Calculated properties

Sc3Ti6N8 (P-31m), dilute Cu solute; r²SCAN; enthalpy of solution of Cu: 3.32 eV; copper solution energy E_sol at saturation: 3.40 eV; relaxation volume of the Cu solute: 11.8 Å3; solution enthalpy difference (at saturation minus from the element): 0.07 eV
RhIr₂ intermetallic (Immm, #71), isolated Cu impurity; r²SCAN; enthalpy of solution of Cu: 0.37 eV; copper solution energy E_sol at saturation: 0.37 eV; relaxation volume of the Cu solute: -1.8 Å3; solution enthalpy difference (at saturation minus from the element): 0.00 eV